MACE-MPA-0 (machine-learned potential) gives Th3P4-type La3Te4 a volume of the unit cell (28 atoms) of 912.8 Å³.

r2SCAN+rVV10 predicts that AuSbO4 (P2/m) has a volume of the unit cell (6 atoms) of 79.74 Å³.

DFT (PBEsol) predicts that cubic SnCsCl3 has a volume of the unit cell of 167.5 Å³ and a number of formula units Z of 1.

EAM (force field) gives Ni3PdFe (P-1) a volume of the unit cell of 119.6 Å³, a number of atoms in the cell of 10 and a volume per atom of 11.96 Å³.

DFT (r2SCAN) predicts that ZnCd2BeTe4 (R3m) has a volume of the unit cell (hexagonal axes) of 727.6 Å³ and a number of formula units Z of 3.

DFT (r2SCAN) gives Zn2SeS (Pna2_1) a volume of the unit cell of 337.8 Å³, a number of atoms in the cell of 16 and a volume per atom of 21.11 Å³.

DFT (r2SCAN) predicts that SnMoTi (Cmcm) has a volume of the unit cell of 211.8 Å³ and a number of atoms in the cell of 12.

DFT (PBE) predicts that MgCd2CuO4 (P3m1) has a volume of the unit cell of 114.5 Å³, a number of atoms in the cell of 8 and a volume per atom of 14.32 Å³.

PBE+U predicts that AuGdAsSb (P4/nmm) has a volume of the unit cell (8 atoms) of 183.9 Å³.

PET-OMAD-S (machine-learned potential) predicts that InAl2N3 (P3m1) has a volume of the unit cell (Z = 1) of 72.48 Å³.

PET-OMAD-S (machine-learned potential) predicts that SnSi3 (P-4m2) has a volume of the unit cell of 92.77 Å³ and a number of atoms in the cell of 4.

mBEEF gives MgAuB4 (P6/mmm) a volume of the unit cell (6 atoms) of 58.21 Å³ and a volume per atom of 9.702 Å³.

DFT (PBE) predicts that In3GaP4 (I-43m) has a volume of the unit cell of 331.9 Å³, a number of formula units Z of 2 and a volume per atom of 20.74 Å³.

DFT (PBEsol) gives Al2InPAs2 (Imm2) a volume of the unit cell (Z = 2) of 283.9 Å³.

DFT (LDA) predicts that CsNaZn2P2 (P4mm) has a volume of the unit cell of 135.6 Å³ and a number of formula units Z of 1.

SevenNet-l3i5 (machine-learned potential) predicts that Au3SbS3 (R3c) has a volume of the unit cell (hexagonal axes) of 1004 Å³ and a number of formula units Z of 6.

SevenNet-l3i5 (machine-learned potential) predicts that TaNbTiVO8 (Cm) has a volume of the unit cell of 325.1 Å³ and a number of formula units Z of 2.

MACE-MPA-0 (machine-learned potential) gives V3WCo4Ge4 (Pm) a volume of the unit cell of 155.9 Å³ and a number of atoms in the cell of 12.

DFT (PBEsol) gives ZrCrN2 (P4/mmm) a volume of the unit cell of 42.12 Å³ and a number of formula units Z of 1.

EAM (force field) predicts that Ag3Co (Pm-3m) has a volume of the unit cell of 62.51 Å³, a number of atoms in the cell of 4 and a volume per atom of 15.63 Å³.

DFT (r2SCAN) gives GaNb6Ca (Cmcm) a volume of the unit cell of 1911 Å³, a number of atoms in the cell of 96 and a volume per atom of 19.91 Å³.

DFT (r2SCAN) predicts that gamma-Ni3Mo has a volume of the unit cell of 92.33 Å³ and a number of atoms in the cell of 8.

DFT (r2SCAN) predicts that Sn2Ni2TiSc (R3m) has a volume of the unit cell (hexagonal axes, Z = 3) of 327.1 Å³ and a volume per atom of 18.17 Å³.

PET-OMAD-S (machine-learned potential) gives Cd2GeSe4 (Ama2) a volume of the unit cell (28 atoms) of 750.2 Å³.